Calculated properties

According to r2SCAN, F2 O1 P2 Sr2 Ti2 in I4/mmm, No. 139 has a unit-cell volume (Z = 2) of 307.2 Å³ and a volume per atom of 17.07 Å³.

At the r2SCAN level, Pd3 Zn1 in Pmmn, No. 59 shows a unit cell volume (8 atoms) of 116.5 Å³.

At the SevenNet-0 (machine-learned potential) level, OsGe in P213 shows a volume of the unit cell (Z = 4) of 118.8 Å³.

At the HSE06+D3 level, Bi2 Se2 Te1 in R3m, No. 160 shows a cell volume (hexagonal axes) of 460.8 Å³ and a number of atoms in the cell of 15.